According to r2SCAN+rVV10, tetragonal ZnGeP2(110) with a cubic SiGe(110) overlayer has an ideal work of separation (W_sep) of 2.55 J m⁻², a smallest cross-interface atomic separation of 2.25 angstrom and a dipole-induced potential shift at the interface of 0.08 eV.

At the r2SCAN+rVV10 level, tetragonal CaHCl(001) with a cubic TbHg(100) overlayer (remark: this method failed a lab check: work of separation) shows an ideal work of separation (W_sep) of 0.78 J m⁻².

At the r2SCAN+rVV10 level, tetragonal SnO2(100) with an orthorhombic KNbO3(010) overlayer shows an ideal work of separation (W_sep) of 1.40 J m⁻², a smallest cross-interface atomic separation of 2.02 angstrom and a dipole-induced potential shift at the interface of -1.41 eV.

According to r2SCAN+rVV10, orthorhombic Pb3O4(100) with a hexagonal TaSi2(10-10) overlayer (remark: this method failed a lab check: work of separation) has an ideal work of separation (W_sep) of 2.92 J m⁻².

At the r2SCAN+rVV10 level, cubic NaCl(100) with a tetragonal SnF4(001) overlayer shows an ideal work of separation (W_sep) of 0.325 J m⁻², a smallest cross-interface atomic separation of 2.28 angstrom and a dipole-induced potential shift at the interface of 0.0658 eV.

At the r2SCAN+rVV10 level, P63mc CuI(0001)A on R-3m Bi2GeTe4(0001) shows an ideal work of separation (W_sep) of 0.42 J m⁻² and a smallest cross-interface atomic separation of 2.58 angstrom.

According to r2SCAN+rVV10, orthorhombic Ag3PS4(010) with a cubic Ba3SnO(111) overlayer (remark: this method failed a lab check: work of separation) has an ideal work of separation (W_sep) of 1.51 J m⁻².

According to r2SCAN+rVV10, cubic BaO(100) with a cubic Si(100) overlayer has an ideal work of separation (W_sep) of 2.22 J m⁻², a smallest cross-interface atomic separation of 1.75 angstrom and a dipole-induced potential shift at the interface of 4.06 eV.

According to r2SCAN+rVV10, P63/mmc Ti2AlN(0001) on I4/mcm Zr2Si(101) has an ideal work of separation (W_sep) of 3.64 J m⁻², a smallest cross-interface atomic separation of 2.58 angstrom and a contact potential difference of 1.57 eV.

At the r2SCAN+rVV10 level, antiperovskite Ti3AlN(100) with a tetragonal Hf5Te4(110) overlayer shows an ideal work of separation (W_sep) of 1.70 J m⁻², a smallest cross-interface atomic separation of 2.69 angstrom and a contact potential difference of -0.65 eV.

According to r2SCAN+rVV10, R-3m HgIn(01-12) on R-3c Ba3W2O9(01-12) (remark: this method failed a lab check: work of separation) has an ideal work of separation (W_sep) of 0.44 J m⁻².

At the r2SCAN+rVV10 level, monoclinic ZrSe3(001) with a β-K2SO4(001) overlayer shows an ideal work of separation (W_sep) of 0.233 J m⁻², a smallest cross-interface atomic separation of 3.26 angstrom and a dipole-induced potential shift at the interface of -0.391 eV.